First-principles data

K<sub>3</sub>Pd<sub>3</sub>As<sub>2</sub> in R-3m, #166; r2SCAN+rVV10; real part ε<sub>1</sub> of the complex permittivity for 633 nm light 0.53; imaginary relative permittivity (2nk) at 633 nm 4.1
K<sub>2</sub>DyTmS<sub>4</sub> in P2/m, #10; r2SCAN+rVV10 shifted to the HSE06 gap; refractive index in the long-wavelength limit 2.16; ion-clamped dielectric constant 4.66; 589 nm refractive index 2.25; long-wavelength Δn 0.100; refractive-index anisotropy at 589 nm 0.126; ν<sub>d</sub> 16
CdGa<sub>4</sub>As<sub>4</sub>Se in R3m, #160; DFT-r2SCAN (remark: signs depend on the cell's orientation); piezoelectric modulus d<sub>15</sub> 1.1 pC/N; piezoelectric modulus d<sub>22</sub> 1.3 pC/N; piezoelectric modulus d<sub>31</sub> 0.5 pC/N; piezoelectric modulus d<sub>33</sub> -1.3 pC/N
(XeF<sub>2</sub>)(N<sub>2</sub>O<sub>4</sub>) in P-1, #2; r2SCAN+rVV10; elastic stiffness C45 1.6 GPa; elastic stiffness C46 0.6 GPa; elastic stiffness C56 -4.3 GPa
epsilon-Fe<sub>2</sub>N in P-31m, #162, isolated Ni solute atom; DFT-r2SCAN (remark: it replaces Fe); heat of solution ΔH<sub>sol</sub> at the solubility limit 0.30 eV; solute misfit volume 0.7 Å³ per solute atom; impurity moment μ<sub>imp</sub> 0.3 μ_B
ZnSnAsP in Cc, #9, CB electrons; r2SCAN + spin-orbit coupling (remark: The undoped crystal's own electrons and holes change the coefficient by 10 μV/K or more up to 10¹⁸ per cm³ at 900 K, and the second set's often at heavier doping and lower temperature too. Those values hang on the gap, and on giving electrons and holes the same relaxation time. r2SCAN usually makes a gap too narrow. HSE06 gives these bands a gap of 1.14 eV); thermoelectric power at 300 K and a carrier density of 1e+18 cm⁻³ -157 μV/K; thermoelectric power at 300 K and a carrier density of 1e+19 cm⁻³ -51 μV/K; thermoelectric power at 300 K and a carrier density of 1e+20 cm⁻³ -79 μV/K
SrLaNiRuO<sub>6</sub> in Pc, #7; r2SCAN+U; computed lowest direct bandgap 1.45 eV
K<sub>4</sub>BeP<sub>2</sub> in R-3m, #166, substitutional aluminum on the beryllium site (Al<sub>Be</sub>), in the growth that favours it most; r2SCAN+rVV10 with HSE06 band edges; formation energy with the Fermi level at midgap 0.86 eV
BaTi<sub>2</sub>O<sub>5</sub> in Pnma, #62, substitutional carbon on the oxygen site (C<sub>O</sub>), site 4c at 0.33 0.25 0.07; DFT-HSE06 (remark: further charges may be stable); (−1/−2) double acceptor level above the valence band 3.21 eV; (−1/−2) double acceptor level below the conduction band 1.32 eV
C<sub>28</sub>H<sub>2</sub>O<sub>10</sub>N<sub>28</sub>S<sub>4</sub> in C2/m, #12; HSE06+D3; computed E<sub>gap</sub> 3.28 eV
t-AlF<sub>3</sub>; Boltzmann equation in r2SCAN; r2SCAN BTE coherent share of κ<sub>lat</sub> at 300 K 30.00 %; r2SCAN average phonon linewidth-to-frequency ratio at 300 K 2.0 %
tetragonal CuMnAs(001) on top of orthorhombic Bi<sub>2</sub>TeO<sub>6</sub>(010); r2SCAN+rVV10 (remark: this method failed a lab check: work of separation); work of separation 1.95 J/m^2